First-principles data

Crystal; Space group; Theory; Vzz at the Sr nucleus [×10²¹ V/m²]; Asymmetry parameter η of the Sr EFG tensor; Magnitude of CQ(Sr) [MHz]; Highest zero-field quadrupole resonance frequency of the Sr nuclei [MHz]; Vzz at the Sn nucleus [×10²¹ V/m²]; Asymmetry parameter η of the Sn EFG tensor
SnSrF4; P4/nmm, no. 129; r²SCAN+rVV10; 3.36; 0.00; 24.8; 4.13; -27.7; 0.00